Calculated properties

- HfZr3Pb2C2 [P3m1, no. 156]: r2SCAN energy above hull 0.0 meV/atom, cohesive energy 6.32 eV/atom, states at Fermi level 0.40 per eV per atom, unenhanced Sommerfeld coefficient 7.60 mJ/(mol K²), density 9.99 g/cm³, formation energy with spin-orbit coupling -0.785 eV/atom